Calculations on CaF2-type nickel disilicide (-2.25% uniaxial strain parallel to [001]) with vdW-DF yield a density of states within about 0.2 eV of the Fermi level of 0.310 states/eV per atom, a mean Fermi velocity of 7.137 10⁵ m/s, an energy relative to the unstrained cell of 1.327 meV/atom and a uniaxial stress, positive in tension of -1.411 GPa. Calculations on TlGeBr3 [R-3, #148] with DFT-r2SCAN yield a volume of 38 Å³ per atom.